DFT results

CaCSe3 (No. 167) by DFT (PBEsol) → E_form -0.30 eV atom⁻¹
Cu20Ge19O30 (No. 10) by DFT (r2SCAN) → current spin polarisation (positive for majority spin) 0.0 %, maximum plasma frequency over all directions 4.61 eV, ρ × λ 27.7 10⁻¹⁶ Ω m², best-axis ρλ product 18.1 10⁻¹⁶ Ω m², r.m.s. velocity on the Fermi surface 7.07 10⁵ m/s
Hg2As2PI (No. 15) by DFT (r2SCAN) → ε_elec from r2SCAN 12.87
Sn3GeS8, two-dimensional crystal, uniaxial strain εxx = +2%, x ∥ shortest lattice vector by DFT (r2SCAN) (remark: doubtful) → hole effective mass (harmonic mean over directions) 0.598 m0
Cd2AsBr (R3m) by PET-OMat-S+D3(BJ) (machine-learned potential) → elastic tensor component C44 3.63 GPa, Poisson's ratio νH in the Hill approximation 0.366
PdTeS (No. 2) by r2SCAN+rVV10 → volume per atom 20.8 Å³ per atom
dicalcium silicate (Ca2SiO4) (No. 33), NSP calculation by DFT (r2SCAN) → E_form -3.31 eV atom⁻¹; vs experiment: Ca2SiO4 (larnite, P21/c): formation enthalpy = -2307 kJ/mol, or -3.4158 eV/atom (298 K)
Fe2AuF3 (No. 5) by DFT (r2SCAN) → net magnetic moment μ 0.00 Bohr magnetons per atom
SnF3 (No. 148) by DFT (r2SCAN) → theoretical density 4.28 g/cm3, E_hull (compound itself excluded from the hull) 29 meV atom⁻¹, cohesive energy Ec 4.05 eV atom⁻¹
LiAuC2 (No. 187) by DFT (r2SCAN) → net magnetic moment μ 0.00 Bohr magnetons per atom
Al2AsSb (No. 115) by revPBE (remark: doubtful) → static dielectric constant κ 13.0
GaAlN2 (No. 160), external pressure of 3 GPa by DFT (PBEsol) → lowest zone-centre optic mode frequency (negative when imaginary) 174.7 cm^-1, lattice thermal conductivity (κxx + κyy + κzz)/3 at room temperature 156.0 W m-1 K-1, κL (⊥ c, 300 K) 175.3 W m-1 K-1, κL,c(300 K) 117.4 W m-1 K-1, Tr(κL)/3 at room temperature with zero isotopic mass variance 170.9 W m-1 K-1